Cd4SSe2Te (space group P4/mmm); MACE-MPA-0 (machine-learned potential); cell volume (8 atoms) 196.3 Å³
P4Sn3 (space group P6_3/m); GGA-PBE; cell volume 423.5 Å³; number of atoms in the cell 14; volume per atom 30.25 Å³
AsB5P2Sb2 (space group R3m); r²SCAN; conventional cell volume (hexagonal axes) 438.4 Å³; number of atoms in the cell 30
C10H10Cl2HgN6O2 (space group P-1); r2SCAN+D3(BJ); cell volume (Z = 1) 337.7 Å³
ErGeTi (space group P4/nmm); GGA-PBE; unit cell volume (6 atoms) 124.0 Å³; volume per atom 20.66 Å³
Hg2AsCl2 (space group C2/m); r2SCAN+rVV10; volume of the conventional unit cell 506.2 Å³; number of formula units Z 4; volume per atom 25.31 Å³
cubic Na3Sb (space group Fm-3m); r²SCAN; volume of the unit cell 415.5 Å³; number of atoms in the cell 16
Pb3LaO4I (space group Cmcm); HSE06+D3; unit cell volume (36 atoms) 744.5 Å³